Simulation summary

Sr2PtCu3As4 (P-4m2, No. 115) by r²SCAN → unscreened plasma energy of free electrons 4.42 eV, least unscreened plasma energy over polarisations 2.96 eV, lowest plasmon 14.75 eV, plasmonic quality −ε1/ε2 at 633 nm 0.18, sunlight absorbed by an opaque piece 43 %, daylight through a 10 nm film 53 %
AlSiSe (R-3m, No. 166), p-type carriers by HSE06 + SOC → highest power factor over relaxation time (300 K) 6.8 ×10¹⁰ W/(m K² s), highest power factor over relaxation time (600 K) 21 ×10¹⁰ W/(m K² s), highest power factor over relaxation time (900 K) 37 ×10¹⁰ W/(m K² s)
CaPd2GaSi (P4/nmm, No. 129) by r²SCAN → elastic constant (C11) 139 GPa, elastic constant (C12) 72.2 GPa, elastic constant (C13) 98.3 GPa, elastic constant (C33) 144 GPa, elastic constant (C44) 38.7 GPa, elastic constant (C66) 26.6 GPa
MnAuInTe3 (Cmcm, No. 63) by r2SCAN+rVV10 → nearest neighbours (Au–Te) 2.64 Å, nearest neighbours (Mn–Te) 2.76 Å, nearest neighbours (Au–In) 2.81 Å
Tl3Rh3NpS8 (R-3m) by r²SCAN → nearest neighbours (Rh–S) 2.39 Å, nearest neighbours (Np–S) 2.66 Å, nearest neighbours (Tl–S) 3.16 Å
CsSeO2F (P21/m, No. 11) by r2SCAN+rVV10 shifted to the HSE06 gap → refractive index at 589 nm (at 54° from a) 1.58, refractive index at 589 nm (at 33° from c) 1.67, refractive index at 589 nm (along b) 1.75
La3BiO6 (P21/m, No. 11) by HSE → calculated least direct gap 3.93 eV
Sc5Re2C7 (Cmmm, No. 65) by r²SCAN → elastic constant (C11) 481 GPa, elastic constant (C12) 107 GPa, elastic constant (C13) 67.2 GPa, elastic constant (C22) 353 GPa, elastic constant (C23) 99.0 GPa, elastic constant (C33) 347 GPa
cubic CaF2(111) on top of rhombohedral KLuS2(0001) by r2SCAN+rVV10 → work of separation 0.265 J/m², shortest distance across 2.84 Å, interface dipole 0.627 eV
In2Rh3O8 (C2/m) by r²SCAN → electrons per atom (filled shells, O 2p) 4.9, band centre from the Fermi level (filled shells, O 2p) -4.43 eV
ordered Mg0.25Zn0.75O (Pmn21, No. 31), magnesium vacancy (VMg) by r2SCAN with HSE06 band edges (remark: further charges may be stable) → zero phonon line (electron capture at charge -1) 1.36 eV, relaxation energy (electron capture at charge -1) 0.55 eV, mean phonon energy (electron capture at charge -1) 52 meV, lower bound on the Huang Rhys factor (electron capture at charge -1) 10.4, classical barrier to nonradiative capture (electron capture at charge -1) 0.30 eV, emission peak if radiative (electron capture at charge -1) 0.81 eV
Y3ZnGa3 (C2/m, No. 12) by r²SCAN → mean Bader charge (Y) 1.56 e, mean Bader charge (Zn) -0.60 e, mean Bader charge (Ga) -1.36 e
Cs3NpO2Cl4 (C2/c) by r2SCAN+rVV10 → calculated least direct gap 1.93 eV, calculated band gap with spin-orbit coupling 1.75 eV
NbVNi (Imma, No. 74) by r²SCAN → mean Bader basin volume (Nb) 15.7 Å³, mean Bader basin volume (V) 11.7 Å³, mean Bader basin volume (Ni) 14.3 Å³
HfTiAs (Pnma, No. 62) by r²SCAN → log moment slope with log volume 11.9, hydrostatic bulk modulus 146 GPa
bismuth telluroiodide (BiTeI) (P3m1, No. 156) by r2SCAN+rVV10 and r2SCAN → electron Frohlich coupling 0.999, electron polaron binding 13 meV, electron polaron mass 0.40 m_e, hole Frohlich coupling 1.71, hole polaron binding 23 meV, mean longitudinal polar phonon 13 meV